crystal  symmetry  case  functional  remark  result
tetragonal lead zirconium titanium oxide (Pb4ZrTi3O12)  No. 107  (100) face, outermost layer Pb4O4, subsurface ZrTi3O8, from the bulk band edges  r²SCAN  -  surface IP 4.87 eV
La6IrSe3S2  C2/m  -  r²SCAN+rVV10  -  elastic stiffness constant C44 66.4 GPa; elastic stiffness constant C55 29.1 GPa; elastic stiffness constant C66 29.2 GPa; elastic stiffness constant C15 9.3 GPa; elastic stiffness constant C25 -7.7 GPa; elastic stiffness constant C35 -5.8 GPa
tetragonal In2BP3  No. 119  -  r²SCAN  -  wavenumber of the lowest-lying optical phonon at the Brillouin zone centre (negative if imaginary) 57.93 cm^-1; lattice thermal conductivity at 300 K, averaged over x, y and z 12.89 W m-1 K-1; lattice thermal conductivity perpendicular to the c axis at 300 K 13.63 W m-1 K-1; directionally averaged lattice thermal conductivity at 300 K without isotope scattering 12.94 W m-1 K-1
scheelite-type ZrSiO4  -  In at the Si position, on 1 of 10 sublattice sites  HSE  doubtful: it includes the strain energy of another functional's geometry  energy of substitution 7.51 eV